Calculated properties

| Crystal | Symmetry | System | Functional | Cleavage energy [J/m2] |
|---|---|---|---|---|
| vanadium disulfide | P-3m1 | nanosheet, 1 layer | PBE+D3(BJ) | 0.63 |
| LuYCl6 | C2 | nanosheet, 4 layers | r2SCAN+D3(BJ)-ATM | 0.14 |
| Ge2SSe | Pmc21 | sheet, 2 layers | rVV10 | 0.52 |
| InBiSe3 | R3m | nanosheet, 1 layer | PET-OMAD-S+D3(BJ) (machine-learned potential) | 0.66 |
| Sn2S3Se | Cm | nanosheet, 3 layers | r2SCAN+D3(BJ)-ATM | 0.23 |
| indium monosulfide | P-6m2 | nanosheet, 2 layers | MACE-MPA-0+D3(BJ) (machine-learned potential) | 0.31 |
| GaAlTe2 | P3m1 | sheet, 2 layers | r2SCAN+D3(BJ) | 0.25 |
| rhombohedral graphite (carbon) | - | nanosheet, 1 layer | LDA | 0.15 |
| BiSbI6 | R3 | nanosheet, 1 layer | PBE+D3(BJ) | 0.21 |
| GaIn5Se5S | Cm | nanosheet, 1 layer | PBE+D3(BJ) | 0.30 |
| MoSTe | R3m | nanosheet, 2 layers | PET-OMAD-S+D3(BJ) (machine-learned potential) | 1.14 |
| Bi2Sb2SeTe5 | Pm | sheet, 2 layers | PBE+D3(BJ) | 0.45 |
| CuI | P4/nmm | sheet, 5 layers | PET-MAD-S 1.6+D3(BJ) (machine-learned potential) | 0.35 |
| aluminum chloride | C2/m | nanosheet, 3 layers | PET-MAD-S 1.6+D3(BJ) (machine-learned potential) | 0.22 |
| Mg2ZnCl6 | C2/m | sheet, 1 layer | PET-OMat-S+D3(BJ) (machine-learned potential) | 0.20 |
| 2H-TaS2 | P63/mmc | sheet, 1 layer | PBE+D3(BJ) | 0.56 |